Simulation summary

With r2SCAN+U, we obtain for monoclinic GeWO<sub>4</sub> in C2/c a hole effective mass at 18 degrees from the direction perpendicular to the bc plane of 0.50 m_0, a hole mass 18° off the c-axis of 0.81 m_0 and a hole eff. mass (b direction) of 1.7 m_0. Calculations on trigonal Tl<sub>3</sub>DyAs<sub>2</sub>O<sub>6</sub> in P-3m1 with r2SCAN yield an effective mass of holes in the a–b plane of 1.9 m_0 and a m<sub>h</sub>* along c of 0.63 m_0. Calculations on SrPuV2O8 in I-4m2 with r2SCAN yield an effective mass of holes in the a–b plane of 9.1 m_0 and a m<sub>h</sub>* along c of 8.2 m_0. Calculations on Ba2Se3S in P1 with r2SCAN+rVV10 yield a hole effective mass m<sub>h</sub>* at 6° from the b* axis of 0.70 m_0, an effective mass of holes at 18° to the a-axis of 2.0 m_0 and a m<sub>h</sub>* along c of 8.3 m_0.